First-principles data

We ran r2SCAN meta-GGA on Au2ZnSnS4 (I-42m) and found that its unit cell volume is 360.9 Å³ and its number of atoms in the cell is 16.